## tetragonal AgPd3S4 (#84)
DFT-r2SCAN results
average Ag Bader charge: 0.51 e
average Pd Bader charge: 0.40 e
average S Bader charge: -0.43 e

## cubic La3Au3Bi2Sb2 (#199), temperature: 900, bands: hse06, carriers: holes, doping: 19
AMSET without the carriers' screening of phonons (r²SCAN's bands fitted to HSE06's, with spin-orbit coupling) results
μ_p at 900 K from AMSET: 28 cm²/Vs
AMSET hole mobility along the second-best axis at 900 K: 28 cm²/Vs
fraction of hole scattering due to polar phonons in the pure crystal at 900 K: 96 %
Fröhlich scattering rate for holes in the pristine material at 900 K: 44.7 per ps
hole drift mobility μ computed using AMSET at a carrier density of 10¹⁹ cm⁻³ and 900 K: 25 cm²/Vs
AMSET electrical conductivity at 900 K for a hole concentration of 10¹⁹ cm⁻³: 72 S/cm

## Ba3Hf2O5S2 (I4/mmm)
DFT-r2SCAN results
shear modulus μ: 62.4 GPa
modulus of elasticity: 154 GPa
ν: 0.24
theoretical density: 6.91 g/cm³
bulk modulus B: 93.2 GPa
universal elastic anisotropy index: 0.86

## tetragonal Pb2HfNbSe6 (#123)
optB86b-vdW results
electronic DOS in a window of about ±0.2 eV centered on the Fermi energy: 0.506 states/eV per atom

## orthorhombic Na4LiH5 (#71)
DFT-r2SCAN results
remark: the crystal is unstable
ΔE for H2 release: 1.02 eV per molecule

## Co3N (P6322), +1.6% biaxial strain in the (10-10) plane
DFT-HSE06 results
calculated bandgap energy: 0.00 eV

## TaNbPt2 (C2/m)
PET-MAD-S 1.6 (machine-learned potential) results
lowest Γ-point phonon frequency excluding acoustic modes (imaginary reported as negative): 73.19 cm-1

## rhombohedral Fe3Rh4Zn (#166)
DFT-r2SCAN results
shear modulus μ: 105 GPa
modulus of elasticity: 270 GPa
ν: 0.29
theoretical density: 10 g/cm³
bulk modulus B: 212 GPa
universal elastic anisotropy index: 0.24